Simulation summary

3R-S₂W by r2SCAN+rVV10 and r2SCAN (remark: signs depend on the cell's orientation) → piezoelectric strain coefficient (d15) 0.7 pC/N, piezoelectric strain coefficient (d22) -1.8 pC/N, piezoelectric strain coefficient (d31) -0.1 pC/N, piezoelectric strain coefficient (d33) 1.8 pC/N
tetragonal BrNU (P4/nmm) by r2SCAN+rVV10 → quadrupole coupling size (Br) 30.9 MHz, highest NQR line (Br) 15.4 MHz